| Formula | Symmetry | Case | Theory | Remark | Result |
|---|---|---|---|---|---|
| FeNiRh4Al2 | P4/mmm | - | r2SCAN meta-GGA | - | magnetisation 0.72 T |
| caesium silver bismuth chloride double perovskite | Fm3̄m | valence-band holes | HSE06 with spin–orbit coupling | - | Seebeck coefficient at 300 K (doping 1e+18 per cm³) 511 μV/K; Seebeck coefficient at 300 K (doping 1e+19 per cm³) 316 μV/K; Seebeck coefficient at 300 K (doping 1e+20 per cm³) 146 μV/K; Seebeck coefficient at 300 K (doping 1e+21 per cm³) 30 μV/K |
| Zr3NiPdAuAl3 | P-6 | - | r2SCAN meta-GGA | - | mean interband ε2 from 800 to 2500 nm 43 |
| Ba₃Bi₂RuO₉ | P1̄ | - | r2SCAN meta-GGA | - | energy above hull 2 meV/atom; cohesive energy 4.86 eV/atom; density 7.59 g/cm³; formation energy with spin-orbit coupling -1.961 eV/atom |
| CuVO₄ | Imma | - | r2SCAN with spin–orbit coupling | - | r2SCAN gap with the coupling 0.46 eV |
| LiH₃O₂ | C2/m | -0.75% biaxial strain in the (001) plane | HSE06+D3 | - | calculated band gap 6.89 eV |
| Ta3NbS6 | P6322 | - | r2SCAN meta-GGA | - | energy above hull 0.0 meV/atom; cohesive energy 6.08 eV/atom; density 7.47 g/cm³; formation energy with spin-orbit coupling -1.275 eV/atom |
| Tl₃Nd₂AcTe₆ | C2/m | - | r2SCAN+rVV10 | - | field gradient Vzz (Ac) 3.40 ×10²¹ V/m²; field gradient's asymmetry (Ac) 0.47 |
| (110) half-Heusler MgAuSn surface | - | - | r2SCAN meta-GGA | - | surface energy 0.90 J/m² |
| In₂TeSe₄ | I4/m | substitutional N impurity at the Se site (N(Se)) | HSE06 hybrid DFT | - | transition level above valence band (+1/0) 0.30 eV; transition level below conduction band (+1/0) 1.75 eV; transition level above valence band (0/-1) 0.73 eV; transition level below conduction band (0/-1) 1.32 eV |
| Mn₂Fe | Cmcm | - | r2SCAN meta-GGA | - | density 6.77 g/cm³ |
| UCm₂N₄ | Pbam | - | r2SCAN meta-GGA | - | distance to the next valence band of its spin 0.00 eV |
| Ti₃NiIr₂In₂Ga | Amm2 | - | r2SCAN meta-GGA | - | energy of formation -0.65 eV per atom |
| Sr2CaSe3 | Immm | at 600 K | r2SCAN+rVV10 | - | lattice thermal conductivity 4.3 W/(m K); isotopically pure lattice thermal conductivity 4.3 W/(m K); lattice thermal conductivity in 100 nm grains 3.1 W/(m K); lattice thermal diffusivity 3.0 mm²/s; isochoric heat capacity 1.42 MJ/(m³ K); heat capacity weighted anharmonic linewidth percent of frequency 2.4 |
| La₂HfPt₄Si₃ | P4̄m2 | - | r2SCAN meta-GGA | - | colour CIELAB (L*) 71; colour CIELAB (a*) 6; colour CIELAB (b*) -1; colour CIELAB (C*) 6 |
| LaRhAu₂ | I4/mmm | - | HSE06 hybrid DFT | - | lowest optical phonon at the zone centre (negative if imaginary) 67.20 cm⁻¹ |
| VMnFeGa | P42/mmc | - | SevenNet-0 (machine-learned potential) | - | energy relative to the F-43m order -4.612 meV/atom |
| Tb₂RuB₆ | Pbam | - | r2SCAN meta-GGA | - | states at the Fermi level 0.084 per eV per atom |
| ZnCo(PO₄)(OH) | P1̄ | - | r2SCAN+U shifted to the HSE06 gap | - | refractive index at long wavelengths 1.65; electronic permittivity 2.73; refractive index at 589 nm 1.67; birefringence at long wavelengths 0.028; birefringence at 589 nm 0.030; Abbe number 53 |
| FeB-type MnB | Pnma | spins 90° spiral | DFT-LDA | - | largest spin moment on one atom 1.130 μB |
| NbSbF10 | P-1 | - | r2SCAN+rVV10 | - | energy of formation -2.91 eV per atom |
| CaInI₃ | R3m | - | r2SCAN meta-GGA | doubtful | hole mass (harmonic mean over directions) 1.174 m_e |
| La(SeH)₂Cl | P2₁/m | - | r2SCAN meta-GGA | - | electron mass (at 3° from the normal to the bc plane) 1.1 m_e; electron mass (across that direction) 1.6 m_e |
| GeV2O7 | R-3c | - | r2SCAN meta-GGA | - | net moment 0.00 μB per atom |